According to r²SCAN+rVV10, cubic silicon disulfide (SiS2) (Fd-3m) has a magnetic moment per formula unit of 0.00 μB.
At the DFT-PBEsol level, trigonal Rh2Pd (P-3m1) shows a net magnetic moment of 0.00 μB/formula unit.
According to PBEsol+SOC, cubic HfPdCoGa (F-43m) has a total magnetic moment of 0.43 μB per formula unit.
At the DFT-r2SCAN level, tetragonal TaW2Mo2 (P4/nmm) shows a total magnetic moment of 0.00 μB/formula unit.
According to DFT-r2SCAN, CsAu4Ga4 (I4/m) has a total spin moment per formula unit of 0.00 μB.
At the DFT-r2SCAN level, monoclinic Ni5Cu6 (C2/m) shows a magnetic moment per formula unit of 1.9 μB.
According to DFT-r2SCAN, tetragonal TiRuO4 (I4_1md) has a total spin moment of 0.00 μB per formula unit.
At the DFT-r2SCAN level, rhombohedral SrTa4O8 (R3m) shows a total spin moment of 0.00 μB per formula unit.
According to r²SCAN+rVV10, trigonal Li2HfS3 (P-3m1) has a magnetic moment of 0.00 μB/formula unit.
According to DFT-r2SCAN, HBO2 (Pna21) has a net magnetic moment of 0.00 μB/formula unit.
At the DFT-r2SCAN level, monoclinic Na2HgGeO4 (Pc) shows a net magnetic moment of 0.00 μB/formula unit.
According to DFT-r2SCAN, hexagonal HfNi3Be2 (P6/mmm) has a magnetic moment of 0.00 μB/formula unit.
According to DFT-r2SCAN, hexagonal ScTaN2 (P6_3/mmc) has a magnetic moment per formula unit of 0.00 μB.
At the DFT-r2SCAN level, NiAs-type VP (P63/mmc) shows a magnetic moment of 0.00 μB/formula unit.
At the r²SCAN+rVV10 level, cubic Mg2RuH6 (Fm-3m) shows a net moment of 0.00 μB/formula unit.
According to r²SCAN+rVV10, monoclinic CaTb2Se4 (P2/m) (remark: 4f moments left out) has a total spin moment per formula unit of 0.00 μB.
According to DFT-r2SCAN, tetragonal Fe4MnCoPt4Ni2 (P4mm) (remark: another spin order may be lower) has a total magnetic moment of 21.4 μB per formula unit.
According to r²SCAN+U, EuWF6 (C2/m) has a net moment per formula unit of 0.00 μB.
According to DFT-r2SCAN, orthorhombic MgScReN4 (Pnma) has a magnetic moment of 0.00 μB per formula unit.
At the r²SCAN+rVV10 level, AlZr3Si2Te3 (Pmmn) shows a magnetic moment per formula unit of 0.00 μB.
At the DFT-r2SCAN level, LiOsO3 (R-3c) shows a net moment of 0.00 μB/formula unit.
At the DFT-r2SCAN level, monoclinic ScFe10Si2 (C2/m) shows a total magnetic moment of 23.59 μB per formula unit.
According to DFT-r2SCAN, trigonal YU2S2 (P-3m1) has a net magnetic moment of 0.00 μB per formula unit.
At the DFT-HSE06 level, PuZnPd (Imma) (remark: another spin order may be lower) shows a total magnetic moment per formula unit of 5.74 μB.